trigonal InAlNSb [P3m1, no. 156] by SevenNet-0 (machine-learned potential) → unit-cell volume (Z = 2) 159.3 Å³
hexagonal Pt3HgTl2 [P6/mmm, no. 191] by r2SCAN+rVV10 → volume of the unit cell (Z = 1) 127.0 Å³